Calculated properties

Formula & Space group & Functional & Result \\
\hline
Pd7Pb & Fm-3m & PBEsol+DMFT & electronic heat capacity coefficient γ 17.776 mJ/(mol K²) \\
CaSn$_{3}$S$_{4}$ & Cmmm, No. 65 & DFT (r2SCAN) & energy above hull 95 meV/atom; cohesive energy 3.85 eV/atom; states at Fermi level 0.003 per eV per atom; unenhanced Sommerfeld coefficient 0.064 mJ/(mol K²); density 4.46 g/cm³; formation energy with spin-orbit coupling -0.876 eV/atom \\
Ti$_{2}$PdSb & P4/mmm, No. 123 & DFT (r2SCAN) & energy above hull 66 meV/atom; cohesive energy 4.55 eV/atom; states at Fermi level 0.38 per eV per atom; unenhanced Sommerfeld coefficient 3.60 mJ/(mol K²); density 7.79 g/cm³; formation energy with spin-orbit coupling -0.543 eV/atom \\
Y$_{2}$MgFe$_{2}$ & Cmmm, No. 65 & DFT (r2SCAN) & energy above hull 108 meV/atom; cohesive energy 3.80 eV/atom; states at Fermi level 0.78 per eV per atom; unenhanced Sommerfeld coefficient 9.25 mJ/(mol K²); density 4.68 g/cm³ \\